[MACE-MPA-0 (machine-learned potential)] BaSrPtO3 (C2/m): unit cell volume = 406.3 Å³, number of formula units Z = 4
[r²SCAN+rVV10] Ca2AsI (R-3m): unit cell volume (hexagonal axes, Z = 3) = 365.0 Å³, volume per atom = 30.42 Å³
[MACE-MPA-0 (machine-learned potential)] ordered BaHf0.5Ti0.5O3 (Fm-3m): unit cell volume (40 atoms) = 558.4 Å³, volume per atom = 13.96 Å³
[DFT (r2SCAN)] yavapaiite-type BaGe(PO4)2: unit cell volume = 313.0 Å³, number of formula units Z = 2
[revPBE+D3] monoclinic CuMnO2: unit cell volume (8 atoms) = 91.52 Å³, volume per atom = 11.44 Å³
[r²SCAN+D4] BiZnO2Cl (P21/m): unit cell volume = 180.5 Å³, number of atoms in the cell = 10
[DFT (r2SCAN)] BaHfTe3 (P6_3/mmc): unit cell volume = 350.9 Å³, number of formula units Z = 2
[PET-MAD-S 1.6 (machine-learned potential)] Ga2AlN3 (P3m1): unit cell volume = 132.7 Å³, number of formula units Z = 2, volume per atom = 11.06 Å³
[DFT-LDA] L12 FePt3 (Pm-3m) (remark: not the ground state): unit cell volume (Z = 1) = 56.01 Å³, volume per atom = 14.00 Å³
[DFT (r2SCAN)] WMo2 (P-3m1): unit cell volume = 47.11 Å³, number of formula units Z = 1
[DFT (PBE)] SnSi2O6 (C2): unit cell volume = 267.6 Å³, number of atoms in the cell = 18
[DFT (PBEsol)] ordered Sr2.5Ca0.5Sn0.5Ge0.5O (Amm2): unit cell volume (20 atoms) = 499.0 Å³
[DFT (PBEsol)] NbCo4Ge6 (I-42m): unit cell volume (Z = 2) = 314.9 Å³
[DFT (PBE)] cubic titanium dioxide (Fm-3m): unit cell volume = 112.3 Å³, number of atoms in the cell = 12, volume per atom = 9.358 Å³
[hybrid DFT (HSE06)] LuMgAlO4 (Pnma): unit cell volume = 278.3 Å³, number of atoms in the cell = 28
[PET-OMAD-S (machine-learned potential)] zinc-blende GaSb (F-43m): unit cell volume = 228.1 Å³, number of atoms in the cell = 8
[r²SCAN+rVV10] PbS3 (Aea2): unit cell volume = 391.8 Å³, number of atoms in the cell = 16
[DFT (r2SCAN)] Sc3Ga2Al3N8 (Pm): unit cell volume = 192.7 Å³, number of formula units Z = 1, volume per atom = 12.04 Å³
[DFT (PBE)] CuNbW2S6 (C2): unit cell volume = 404.0 Å³, number of formula units Z = 2, volume per atom = 20.20 Å³
[SevenNet-l3i5 (machine-learned potential)] Cd3CS (Pmmm): unit cell volume (Z = 1) = 106.5 Å³
[DFT-LDA] cubic dysprosium oxide: unit cell volume = 1141 Å³, number of formula units Z = 16
[vdW-DF-C09] Cd2ScPd3 (P4/mmm): unit cell volume = 100.9 Å³, number of atoms in the cell = 6
[r²SCAN+SOC] AgInSn2 (P4/mmm): unit cell volume (4 atoms) = 97.23 Å³
[DFT (PBE)] AgLi2Bi (Fm-3m) (remark: doubtful: the cell's symmetry or starting geometry may have kept it from a lower structure): unit cell volume (Z = 4) = 305.6 Å³
[DFT (PBE)] ordered Hf0.25Ti0.75O2 (Cmmm): unit cell volume (24 atoms) = 268.3 Å³
[r²SCAN-L] Sn3Bi2Se6 (P-31m): unit cell volume = 330.4 Å³, number of atoms in the cell = 11
[DFT (r2SCAN)] TiMn2 (I4/mmm): unit cell volume = 87.60 Å³, number of atoms in the cell = 6
[PBE+D3(BJ)] In6Te2Se3S (Cm): unit cell volume (24 atoms) = 746.3 Å³
[DFT-LDA] GeSi5 (I-4m2): unit cell volume = 241.6 Å³, number of atoms in the cell = 12
[DFT (r2SCAN)] Ti4MnRh3 (P4/mmm): unit cell volume (Z = 1) = 114.0 Å³
[DFT (r2SCAN)] BaAg3Ga2 (Cmcm): unit cell volume (Z = 4) = 534.7 Å³, volume per atom = 22.28 Å³
[DFT (PBE)] InTaF6 (P-31c): unit cell volume (Z = 2) = 418.2 Å³